CdI2 on SnSe2; r2SCAN+rVV10 with HSE06 band edges; E_c(CdI2) - E_c(SnSe2) 1.48 eV